Simulation summary

MgLaZnIn2 (I-4m2) was studied in PBEsol, where its lowest optical phonon at the zone centre (negative if imaginary) equals 51.13 cm⁻¹, its resistivity from phonons at 300 K (in the basal plane) equals 20.95 μΩ cm, its resistivity from phonons at 300 K (along c) equals 44.57 μΩ cm, its electron-phonon coupling constant λ equals 0.294 and its electrons' mean free path at 300 K equals 11.43 nm.